Calculated properties

Within r²SCAN+rVV10, KLiRuBr6 (P312) is found to have a me* in the ab plane of 9.9 m0 and an electron effective mass along [001] of 11 m0.

Within r2SCAN meta-GGA, TaCo₅Al₄ (P4/mmm) (at a pressure of 12 GPa) is found to have a relative volume change of -5.030 %.

Within r2SCAN meta-GGA, CaMgRh₂Ge₂ (P4mm) is found to have an ε″ (interband, 3 eV) of 11 and an ε″ (interband, 5 eV) of 6.7.

Within HSE06 hybrid DFT, a selenium self-interstitial in BaHgSe₂ (Pmc2₁) (remark: further charges may be stable) is found to have a charge-state transition level (2+/0) referenced to the VBM of 0.42 eV and a charge-state transition level (2+/0) under the CBM of 1.14 eV.

Within r²SCAN+rVV10, PdH₂I₈ (P-1) is found to have an average QTAIM atomic volume of Pd of 20.9 Å3, an average QTAIM atomic volume of H of 6.4 Å3 and an average QTAIM atomic volume of I of 43.2 Å3.

CeH₂CP₂O₆ (C2/m) was studied in r²SCAN+U, where its vibrational Helmholtz energy A_vib at 50 K equals 128 meV/atom, its vibrational Helmholtz energy A_vib at 100 K equals 127 meV/atom, its vibrational Helmholtz energy A_vib at 200 K equals 120 meV/atom, its vibrational Helmholtz energy A_vib at 298 K equals 107 meV/atom, its vibrational Helmholtz energy A_vib at 600 K equals 42 meV/atom and its vibrational Helmholtz energy A_vib at 1000 K equals -92 meV/atom.

2H-SnS₂ was studied in r²SCAN+rVV10, where its sum of the 0 K compliance matrix elements S11 and S12 equals 6.24 1/TPa, its S13 at 0 K equals -2.56 1/TPa and its S33 at 0 K equals 39.5 1/TPa.

Within HSE06 hybrid DFT, Li₂AlF₆ (P4₂/mnm) is found to have a highest F on-site moment magnitude within atom-centered spheres of 0.22 μB.